RuIrGeSi in P21 was studied in r2SCAN, where its unit-cell volume (Z = 2) equals 114.4 Å³ and its volume per atom equals 14.29 Å³.
rhombohedral Ta₃WZr₂ in #166 was studied in PBEsol, where its volume of the conventional unit cell (hexagonal axes, 18 atoms) equals 347.0 Å³.
Within r2SCAN, YMg3N3 in P63/mmc is found to have a unit cell volume (14 atoms) of 183.8 Å³.
Within PBEsol, orthorhombic B₂CsO₆Ta in #38 is found to have a volume of the unit cell (Z = 2) of 292.4 Å³.
Zr2V2C3 in R-3m was studied in r2SCAN, where its unit-cell volume (hexagonal axes) equals 257.5 Å³ and its number of atoms in the cell equals 21.
monoclinic AsBrClPSr₄ in #10 was studied in PET-OMAD-S (machine-learned potential), where its cell volume V equals 243.6 Å³, its number of atoms in the cell equals 8 and its volume per atom equals 30.45 Å³.
orthorhombic GeIrZr in #62 was studied in r2SCAN, where its volume of the conventional unit cell equals 201.2 Å³ and its number of formula units Z equals 4.
Na11Au9 in R-3m was studied in r2SCAN, where its conventional cell volume (hexagonal axes, Z = 3) equals 1289 Å³.
tetragonal CdSe₄TiZn in #82 was studied in MACE-MPA-0 (machine-learned potential), where its volume of the conventional unit cell equals 393.6 Å³ and its number of atoms in the cell equals 14.
SrCaSc2Sb2O2 in Pmm2 was studied in PBEsol0+SOC, where its volume of the conventional unit cell (8 atoms) equals 190.9 Å³ and its volume per atom equals 23.86 Å³.
cubic Ag₃Sb in #221 was studied in PBE, where its cell volume equals 79.22 Å³, its number of formula units Z equals 1 and its volume per atom equals 19.81 Å³.
Within r2SCAN, BaSrNb2O7 in Cmc21 is found to have a conventional cell volume (Z = 4) of 636.2 Å³.
3R-copper indium oxide was studied in r2SCAN+D3(BJ), where its conventional cell volume (hexagonal axes) equals 162.4 Å³, its number of formula units Z equals 3 and its volume per atom equals 13.53 Å³.
Within r2SCAN+rVV10, rhombohedral Ge₃Ir₂Te₃ in #148 is found to have a cell volume (hexagonal axes, Z = 6) of 1086 Å³ and a volume per atom of 22.62 Å³.
trigonal potassium azide in #152 was studied in PBE0, where its cell volume (12 atoms) equals 210.8 Å³.
Within PBEsol, orthorhombic Al₅Nb in #38 is found to have a unit-cell volume (Z = 2) of 193.9 Å³.
Within r2SCAN+rVV10, hexagonal ClHMgS in #186 is found to have a volume of the conventional unit cell (8 atoms) of 147.6 Å³.
rhombohedral GaInO₃ in #161 was studied in WC, where its volume of the conventional unit cell (hexagonal axes) equals 337.0 Å³ and its number of atoms in the cell equals 30.
Within rev-vdW-DF2, AlB3N2As2 in P3m1 is found to have a unit cell volume of 101.5 Å³ and a number of atoms in the cell of 8.
Within MACE-MPA-0 (machine-learned potential), hexagonal AlMgY in #194 is found to have a unit cell volume (6 atoms) of 140.6 Å³.
orthorhombic F₃Rb in #72 was studied in r2SCAN+rVV10, where its volume of the unit cell equals 274.4 Å³ and its number of atoms in the cell equals 16.
hexagonal gallium monosulfide was studied in PBE+D4, where its volume of the conventional unit cell (8 atoms) equals 169.5 Å³ and its volume per atom equals 21.19 Å³.
orthorhombic CaCsF₆Rh in #74 was studied in r2SCAN, where its unit-cell volume equals 649.4 Å³ and its number of atoms in the cell equals 36.
La2CuZnSi2 in P-6m2 was studied in r2SCAN, where its volume of the unit cell equals 132.5 Å³ and its number of formula units Z equals 1.
TiTe in I41md was studied in r2SCAN, where its cell volume equals 169.7 Å³ and its number of atoms in the cell equals 8.
rhombohedral AlIrRuTa in #160 was studied in MACE-MPA-0 (machine-learned potential), where its cell volume V (hexagonal axes, Z = 3) equals 177.5 Å³.
tetragonal B₄Ir₄Tm in #86 was studied in r2SCAN, where its unit cell volume equals 227.0 Å³, its number of atoms in the cell equals 18 and its volume per atom equals 12.61 Å³.
Within PBEsol, rhombohedral ordered Sn₀.₅Ge₀.₂₅Si₀.₂₅ in #160 is found to have a volume of the unit cell (hexagonal axes) of 332.0 Å³, a number of atoms in the cell of 12 and a volume per atom of 27.67 Å³.
Within PBE, monoclinic NbO₁₀TaV₂ in #6 is found to have a unit-cell volume of 188.1 Å³ and a number of atoms in the cell of 14.
monoclinic CsInTe₂ in #15 was studied in PBE, where its unit-cell volume (Z = 4) equals 761.1 Å³.
rhombohedral BeCd₂Te₅Zn₂ in #160 was studied in PET-OMat-S (machine-learned potential), where its conventional cell volume (hexagonal axes, 30 atoms) equals 923.4 Å³.
BeGeN2 in I-42d was studied in r2SCAN, where its volume of the conventional unit cell equals 147.1 Å³ and its number of formula units Z equals 4.